Simulation summary

compound & space group & system & theory & remark & formation enthalpy [eV per atom] \\
\hline
monoclinic H1 I1 K2 S1 & P2$_1$/m, monoclinic & - & r2SCAN+rVV10 & - & -1.2 \\
rhombohedral La1 Se1 Si1 Y1 & R3m, rhombohedral & - & HSE06 & doubtful: it includes the strain energy of another functional's geometry & -1.5 \\
cubic In1 Rh4 Se8 & F$\bar{4}$3m, cubic & - & r2SCAN+SOC & - & -0.5 \\
monoclinic Ba3 Ga4 Ge4 & C2/m, monoclinic & - & r2SCAN & - & -0.5 \\
tetragonal As1 Be1 Na1 & P4/nmm, tetragonal & - & PBEsol+D3(BJ) & - & -0.4 \\
rhombohedral Hg5 Se4 Te1 & R3m, rhombohedral & - & r2SCAN & - & -0.2 \\
rhombohedral Cu1 O2 V1 & R$\bar{3}$m, rhombohedral & - & r2SCAN & - & -1.9 \\
trigonal Be1 Mg1 Se2 & P3m1, trigonal & - & r2SCAN+rVV10 & - & -1.2 \\
monoclinic Ga2 Se1 Te2 & Cc, monoclinic & - & vdW-DF-cx & - & -0.4 \\
monoclinic Eu2 O6 Pu1 Tb1 & C2/m, monoclinic & - & r2SCAN & - & -3.4 \\
trigonal N12 Nb2 Re5 W1 & P321, trigonal & nonmagnetic calculation & r2SCAN & - & -0.4 \\
tetragonal Bi1 In1 Ni1 Pd1 & P4mm, tetragonal & - & r2SCAN & - & 0.0 \\
orthorhombic Na2 Pd1 S2 & Cmc2$_1$, orthorhombic & - & HSE06+D3 & - & -1.0 \\
VW3CN3 & Pmm2 & - & r2SCAN+SOC & - & -0.5 \\
Er2CdS4 & Fd-3m & - & r2SCAN & - & -2.0 \\
Rh2B & Pnma & - & SG4 & doubtful: it includes the strain energy of another functional's geometry & -0.2 \\
TiGeO4 & Cmmm & - & r2SCAN & - & -2.6 \\
FrRbCu2Te2 & Cm & - & PBEsol & - & -0.5 \\
monoclinic Cd2 Mg2 S7 Zn3 & Cm, monoclinic & - & PBEsol & - & -0.9 \\
rhombohedral Al3 Ga1 In1 P5 & R3m, rhombohedral & - & AM05 & doubtful: it includes the strain energy of another functional's geometry & -0.4 \\
BaSrNi & C2/m & - & r2SCAN+rVV10 & - & 0.0 \\
tetragonal Al1 Co1 Ga1 Ir1 & P4mm, tetragonal & - & r2SCAN & - & -0.6 \\
orthorhombic N5 Nb2 Sr1 Ti1 & Immm, orthorhombic & - & r2SCAN & - & -1.4 \\
hexagonal Al3 Cr1 Ge2 La3 & P$\bar{6}$2m, hexagonal & - & r2SCAN & - & -0.6 \\
trigonal Cl6 Ga1 K1 Th1 & P$\bar{3}$1c, trigonal & - & r2SCAN+rVV10 & - & -2.1 \\
Pb4SSeTe2 & Pmm2 & - & LDA & - & -0.5 \\
MgZnPdF6 & P-31c & - & r2SCAN & - & -2.6 \\
CsBaPuO4 & I4mm & - & r2SCAN & - & -2.8 \\
Li2ZnSiS4 & I-4 & - & PET-OMAD-S (machine-learned potential) & - & -1.0 \\
trigonal Se6 Si2 Sn1 Zr1 & P$\bar{3}$1c, trigonal & - & r2SCAN+rVV10 & - & -0.8 \\
monoclinic Br1 Rh1 Te2 & C2/m, monoclinic & - & r2SCAN+rVV10 & - & -0.4 \\
hexagonal Co1 La6 Sn2 & P$\bar{6}$2m, hexagonal & - & mBEEF & doubtful: it includes the strain energy of another functional's geometry & -0.5 \\